cubic ZnTe(110)/tetragonal CuGaTe2(110) heterojunction by r2SCAN+rVV10 with HSE06 band edges → ΔEv (ZnTe relative to CuGaTe2) -0.408 eV, ΔEc (ZnTe relative to CuGaTe2) 0.427 eV
Sc3MgO [Pm-3m], shear strain of +1.5% between the [110] and [001] directions by HSE06 (remark: without LO-TO splitting) → highest phonon wavenumber at q = 0 (without LO–TO splitting) 407 cm^-1